Simulation summary

Within vdW-DF2, AlC3Ta4 MAX phase is found to have a unit cell volume of 216.8 Å³, a number of atoms in the cell of 16 and a volume per atom of 13.55 Å³.
Within DFT-r2SCAN, BH2O5V (P1) is found to have a unit cell volume of 93.42 Å³ and a number of atoms in the cell of 9.
CdMg2S4Zn (Cm) was studied in BLYP+D3, where its unit cell volume equals 368.2 Å³ and its number of formula units Z equals 2.
Ag2In2Se3S (Pc) was studied in DFT-PBEsol, where its unit cell volume equals 422.3 Å³ and its number of atoms in the cell equals 16.
Within DFT-r2SCAN, LaSn4 (Imma) is found to have a unit cell volume of 562.0 Å³ and a number of atoms in the cell of 20.
Within SevenNet-l3i5 (machine-learned potential), Al2Co (Cmmm) is found to have a unit cell volume of 154.0 Å³ and a number of atoms in the cell of 12.
Within DFT-r2SCAN, IrMnNi2 (P4/mmm) is found to have a unit cell volume (Z = 1) of 48.52 Å³.
Within DFT-r2SCAN, BaCaCd (P21/m) is found to have a unit cell volume of 256.9 Å³ and a number of atoms in the cell of 6.
Cu4La2Si3Zn (P-4m2) was studied in DFT-r2SCAN, where its unit cell volume equals 172.4 Å³ and its number of atoms in the cell equals 10.
AgZn4Te4Br (Cm) was studied in r2SCAN+rVV10, where its unit cell volume equals 568.4 Å³ and its number of atoms in the cell equals 20.
Cl6NiSr (R-3) was studied in DFT-HSE06, where its unit cell volume (hexagonal axes, Z = 3) equals 601.7 Å³ and its volume per atom equals 25.07 Å³.
VB (vanadium monoboride) (Pnma) was studied in DFT-PBEsol, where its unit cell volume (8 atoms) equals 71.03 Å³.
Within DFT-PBE, Al13Mn6Pd7 (R-3) is found to have a unit cell volume (hexagonal axes) of 1121 Å³ and a number of formula units Z of 3.
Within PET-OMat-S (machine-learned potential), ordered LiTa0.5Nb0.5O3 (R3) is found to have a unit cell volume (hexagonal axes) of 328.0 Å³ and a number of atoms in the cell of 30.
Within DFT-r2SCAN, CoNi7Pt4 (P-1) is found to have a unit cell volume (Z = 1) of 148.2 Å³.
Cs6HgO2 (P-31m) was studied in rev-vdW-DF2, where its unit cell volume (9 atoms) equals 427.6 Å³ and its volume per atom equals 47.51 Å³.
Within MACE-MPA-0 (machine-learned potential), Co4LuYb (I-4m2) is found to have a unit cell volume of 178.3 Å³ and a number of formula units Z of 2.
BeMgSe2 (I-42d) was studied in DFT (LDA), where its unit cell volume equals 326.8 Å³ and its number of atoms in the cell equals 16.
Within DFT-PBEsol, CoCr5Ga3 (I4mm) is found to have a unit cell volume of 216.7 Å³, a number of atoms in the cell of 18 and a volume per atom of 12.04 Å³.
CdH4I6O2Rb2Zn (P1) was studied in DFT-PBEsol, where its unit cell volume equals 465.8 Å³, its number of formula units Z equals 1 and its volume per atom equals 29.11 Å³.
BaBiGaO2Sr5 (P4/mmm) was studied in SevenNet-l3i5 (machine-learned potential), where its unit cell volume equals 291.0 Å³, its number of formula units Z equals 1 and its volume per atom equals 29.10 Å³.
Within r2SCANh, Ga24Si5CO48 (P2/m) is found to have a unit cell volume (Z = 1) of 812.8 Å³ and a volume per atom of 10.42 Å³.
Within DFT-PBE, Ge3MnPr2 (Fmmm) is found to have a unit cell volume of 1086 Å³ and a number of atoms in the cell of 48.
Within DFT-PBE, Fe6Ge6Sc (P6/mmm) is found to have a unit cell volume of 179.9 Å³ and a number of formula units Z of 1.